According to r2SCAN+SOC, monoclinic SnO2 [P2_1/c] (fixed ZrO2 cell) has a calculated minimum direct band gap of 1.365 eV. In the lab, SnO2 (P42/mnm) shows a band gap of 3.6 eV (n-type).
At the HSE06@PBE level, ZnSe (ε_biax = +1.5% in the (001) plane, all other strains zero) shows a calculated minimum direct band gap of 2.188 eV. Experimentally, unstrained ZnSe (F-43m) has a band gap of 2.69 eV (direct).
According to DFT (PBE), tetragonal PbHCl [P4/nmm] has a calculated minimum direct band gap of 2.289 eV.